- Ti2RhPd (P4/mmm): r²SCAN highest zero-field quadrupole resonance frequency of the Pd nuclei 1.74 MHz